Calculations on Ag3CsSe2 (space group C2/m, no. 12) with r2SCAN + spin-orbit coupling (remark: The undoped crystal's own electrons and holes change the coefficient by 10 μV/K or more up to 10¹⁸ per cm³ at 600 K and up to 10¹⁹ at 900 K, and the second set's often at heavier doping and lower temperature too. Those values, of which some even have their sign reversed, hang on the gap, and on giving electrons and holes the same relaxation time. r2SCAN usually makes a gap too narrow. HSE06 gives these bands a gap of 0.94 eV) yield a σ/τ (no doping, third principal direction, T = 300 K) of 0.00011 ×10¹⁸ per Ω m s, a σ/τ (no doping, third principal direction, T = 600 K) of 0.035 ×10¹⁸ per Ω m s and a σ/τ (no doping, third principal direction, T = 900 K) of 0.30 ×10¹⁸ per Ω m s. Calculations on HgGeF6 (space group R-3, no. 148) with DD-r2SCANH with spin-orbit coupling yield a computed band gap of 7.68 eV. Calculations on AgAuCu4 (space group Amm2) (1 + 1 superlattice) with EAM (force field) yield a bulk modulus B of 118 GPa. With r²SCAN, we obtain for Pt5Pd4Sc4 (space group I4/m, no. 87) a real part of the relative permittivity at 633 nm of 1.8 and an imaginary part of the dielectric function at 633 nm of 22. Calculations on NaAuThTe3 (space group Cmcm) with r2SCAN+rVV10 yield an energy above the convex hull of 15 meV atom⁻¹, a cohesive energy per atom of 4.18 eV per atom, a crystal density of 7.53 g/cm^3 and a DFT+SOC formation energy of -1.042 eV per atom. With r²SCAN, we obtain for Sc8Ru2Sn (space group Imm2) a plasma frequency of 1.48 eV, a Fermi velocity vF (rms) of 1.96 ×10⁵ m/s, a ρλ of 46.8 ×10⁻¹⁶ Ω m², a lowest plasma frequency ωp of 1.11 eV, a plasma frequency along the direction where it is highest of 1.71 eV and a ρ0λ along the best axis of 38.2 ×10⁻¹⁶ Ω m². Calculations on O_{N} in C4H6N8S2 (space group P21/c, no. 14) (atomic position 4e: 0.07, 0.72, 0.49) with HSE yield an ε(+/0) − Ev of 0.93 eV, an Ec − ε(+/0) of 3.63 eV, an ε(0/-) − Ev of 2.93 eV and an Ec − ε(0/-) of 1.63 eV. With r²SCAN, we obtain for Ga2Rh2ScLa (space group P-3m1, no. 164) a 4d orbital population per Rh atom (occupied states) of 8.4, an occupied Rh 4d band centre relative to EF of -2.66 eV, a 4s orbital population per Ga atom (occupied states) of 1.2, an occupied Ga 4s band centre relative to EF of -6.62 eV, a 4p orbital population per Ga atom (occupied states) of 2.2 and an occupied Ga 4p band centre relative to EF of -2.53 eV. With r2SCAN+D3(BJ), we obtain for Sb2OSTe (space group C2/m, no. 12) a crystal density of 5.613 g/cm^3, a ⟨dNN⟩ of 2.349 angstrom, an a-axis lattice constant of 11.76 angstrom, a cell parameter along the b axis of 4.132 angstrom, a c of 10.48 angstrom and a β angle of the conventional unit cell of 103.1 degrees. Calculations on Co2KS2 (space group I4/mmm, no. 139) with r²SCAN yield an absorption cross section per unit volume of a small sphere in water from 400 to 700 nm of 17 μm²/μm³ and an absorption cross section per unit volume of a small sphere in water from 700 to 1350 nm of 6.1 μm²/μm³. Calculations on TiLa2BaN4 (space group Cmcm, no. 63) with r²SCAN yield a mean net atomic charge of Ba from Bader analysis of 1.40 e, a mean net atomic charge of La from Bader analysis of 1.84 e, a mean net atomic charge of Ti from Bader analysis of 1.88 e and a mean net atomic charge of N from Bader analysis of -1.74 e. Calculations on Ba2MnSnTe5 (space group Cmc21) with r2SCAN+rVV10 yield a 5p orbital population per Ba atom (occupied states) of 6.0, an occupied Ba 5p band centre relative to EF of -13.11 eV, a 3d orbital population per Mn atom (occupied states) of 5.4, an occupied Mn 3d band centre relative to EF of -3.04 eV, a 5s orbital population per Sn atom (occupied states) of 1.4 and an occupied Sn 5s band centre relative to EF of -8.15 eV. Calculations on Bi2TmO4I (space group P4/mmm, no. 123) with r²SCAN yield a 298 K rms displacement ⟨u_c²⟩^(1/2) of iodine atoms of 0.132 angstrom and a u_rms of I perpendicular to c at 298 K of 0.104 angstrom. Calculations on CuBaSF (space group P4/nmm, no. 129) with r2SCAN+rVV10 yield a formation energy of -2.31 eV per atom. Calculations on CuSr2LiO4 (space group P4/mmm, no. 123) with SG4 (remark: without LO-TO splitting) yield a highest optical phonon frequency at Γ of 580 cm-1. Calculations on Pt5La6 (space group C2/m, no. 12) with r²SCAN yield a La–Pt nearest-neighbor distance of 2.91 angstrom.